{"formula": "K2Zr3Cl9", "sg": "C2/m", "xc": "r2SCAN+rVV10", "other spins edge below the valence band top [eV]": 0.22, "other spins edge above the conduction band bottom [eV]": 0.46}
{"formula": "Bi17W3O34", "sg": "P1, no. 1", "xc": "r2SCAN+U", "other spins edge below the valence band top [eV]": 1.07, "other spins edge above the conduction band bottom [eV]": 0.01}
{"formula": "Tl3MnIn3Cl8", "sg": "R-3m", "xc": "r2SCAN+U+rVV10", "other spins edge below the valence band top [eV]": 0.13, "other spins edge above the conduction band bottom [eV]": 0.01}
{"formula": "NaMgNpCl6", "sg": "P-31c", "xc": "r2SCAN+U", "other spins edge below the valence band top [eV]": 1.93, "other spins edge above the conduction band bottom [eV]": 0.84}
{"formula": "Pb8MnFe2F24", "sg": "P21/c, no. 14", "xc": "r2SCAN+U", "other spins edge below the valence band top [eV]": 1.65, "other spins edge above the conduction band bottom [eV]": 1.83}
{"formula": "Eu2Mo4O15", "sg": "P-1, no. 2", "xc": "r2SCAN", "other spins edge below the valence band top [eV]": 0.09, "other spins edge above the conduction band bottom [eV]": 2.35}
{"formula": "K2LaUTe4", "sg": "P2/m, no. 10", "xc": "r2SCAN+rVV10", "other spins edge below the valence band top [eV]": 1.49, "other spins edge above the conduction band bottom [eV]": 0.22}
{"formula": "Fe5W(PO4)6", "sg": "P1, no. 1", "xc": "r2SCAN+U", "other spins edge below the valence band top [eV]": 1.09, "other spins edge above the conduction band bottom [eV]": 0.21}
{"formula": "K2EuNb6F18", "sg": "R-3, no. 148", "xc": "r2SCAN", "other spins edge below the valence band top [eV]": 1.50, "other spins edge above the conduction band bottom [eV]": 0.06}
{"formula": "GdWO4I", "sg": "C2/m, no. 12", "xc": "r2SCAN", "other spins edge below the valence band top [eV]": 0.02, "other spins edge above the conduction band bottom [eV]": 0.01}
{"formula": "FeScIrO6", "sg": "P-31c", "xc": "r2SCAN+U", "other spins edge below the valence band top [eV]": 0.59, "other spins edge above the conduction band bottom [eV]": 1.45}
{"formula": "Pb2NpS4", "sg": "Pbam, no. 55", "xc": "r2SCAN+rVV10", "other spins edge below the valence band top [eV]": 0.36, "other spins edge above the conduction band bottom [eV]": 0.65}
{"formula": "K2PaI2Br4", "sg": "C2/m, no. 12", "xc": "r2SCAN+rVV10", "other spins edge below the valence band top [eV]": 1.96, "other spins edge above the conduction band bottom [eV]": 0.51}
{"formula": "Na3VF6", "sg": "P21/c", "xc": "r2SCAN+U", "other spins edge below the valence band top [eV]": 3.57, "other spins edge above the conduction band bottom [eV]": 1.23}
{"formula": "Eu2MgSi2O7", "sg": "P-421m", "xc": "r2SCAN", "other spins edge below the valence band top [eV]": 4.96, "other spins edge above the conduction band bottom [eV]": 0.29}
{"formula": "KPb2PuBr8", "sg": "P2/m", "xc": "r2SCAN+U", "other spins edge below the valence band top [eV]": 0.41, "other spins edge above the conduction band bottom [eV]": 1.13}
{"formula": "double perovskite Sr2YbSbO6", "xc": "r2SCAN", "other spins edge below the valence band top [eV]": 0.45, "other spins edge above the conduction band bottom [eV]": 2.97}
{"formula": "CuMg30MnO32", "sg": "P4/mmm, no. 123", "xc": "r2SCAN+U", "other spins edge below the valence band top [eV]": 0.48, "other spins edge above the conduction band bottom [eV]": 3.05}
{"formula": "SrLaMnSnO6", "sg": "P1", "xc": "r2SCAN+U", "other spins edge below the valence band top [eV]": 1.45, "other spins edge above the conduction band bottom [eV]": 1.59}
{"formula": "Gd2V2O7", "sg": "P-1, no. 2", "xc": "r2SCAN+U", "other spins edge below the valence band top [eV]": 2.51, "other spins edge above the conduction band bottom [eV]": 0.63}
{"formula": "Ca3NiMnO6", "sg": "R-3c, no. 167", "xc": "r2SCAN+U", "other spins edge below the valence band top [eV]": 0.03, "other spins edge above the conduction band bottom [eV]": 0.31}
{"formula": "C4H4CuO6", "sg": "P21212, no. 18", "xc": "r2SCAN+rVV10", "other spins edge below the valence band top [eV]": 0.43, "other spins edge above the conduction band bottom [eV]": 2.59}
{"formula": "Cu2Fe3V(PO4)6", "sg": "P1, no. 1", "xc": "r2SCAN+U", "other spins edge below the valence band top [eV]": 0.08, "other spins edge above the conduction band bottom [eV]": 0.08}
{"formula": "Li3CeSc2Se6", "sg": "C2/m, no. 12", "xc": "r2SCAN", "other spins edge below the valence band top [eV]": 1.32, "other spins edge above the conduction band bottom [eV]": 0.05}